Calculated properties

Calculations on chalcopyrite ZnSiAs2 (I-42d) with r²SCAN with spin-orbit coupling yield a r²SCAN spin-splitting energy ΔE at the CBM of 0.000 meV, a CBM Rashba splitting parameter calculated with r²SCAN of 0.04 eV Å and a r2SCAN VBM valley splitting of 0.000 meV.

Calculations on CuTiF6 (P4/mmm) with r²SCAN yield a ΔEf of -2.85 eV atom⁻¹.

Calculations on tetragonal BaPdPtZn2 (I4mm) with linear response in PBEsol yield an electron-phonon coupling parameter λel-ph of 0.28.

With MS2, we obtain for orthorhombic NaTaO3 (Cmcm) a computed band gap Eg of 4.14 eV. When NaTaO3 (perovskite, Pnma) is measured, the band gap is 4.0 eV (approximate).

With r²SCAN, we obtain for KBr2F (P-6m2) a self-trapped hole (STH) binding energy of 0.89 eV and a separation between the STH level and the top of the valence band of 2.15 eV.

With LDA, we obtain for CoAl (P63/mmc) a net magnetic moment μ of 0.05 μB per atom.

With r²SCAN, we obtain for rhombohedral LaTh2Zn9 (R-3m) a ΔEf of -0.29 eV atom⁻¹.

With GGA-PBEsol, we obtain for tetragonal SmCu2Si2 (I4/mmm) a ΔEf of -0.66 eV atom⁻¹.

With GGA-PBEsol, we obtain for rhombohedral Sc2Se3 (R-3) a ΔEf of -1.71 eV atom⁻¹.

With HSE06, we obtain for CsAuSb (C2/m) a computed band gap Eg of 0.41 eV.

With PBE+U, we obtain for Cr2TiNbO8 (Imm2) a density of 4.82 g/cc.

Calculations on TiMn2 Laves phase with revPBE yield a mean density of states in a window of roughly ±0.4 eV centred on EF of 1.277 states/eV per atom.

With r²SCAN+rVV10, we obtain for rhombohedral HoTeF (R-3m) a ΔEf of -2.71 eV atom⁻¹.

With HSE06, we obtain for cubic Li7NTe2 (Fd-3m) a net magnetic moment μ of 0.00 μB per atom.

Calculations on orthorhombic CsCoSnO4 (Pmmn) with r²SCAN+rVV10 yield a compression modulus of 85 GPa.

With HSE06, we obtain for antiperovskite Sr3SnO (Pm-3m) a computed minimum direct band gap of 0.18 eV, a density of 4.84 g/cc and a decomposition energy (negative if stable) of -49 meV/atom. Experimentally, Sr3SnO (Pm-3m) has a density of 4.78 g/cm³ (perovskite type).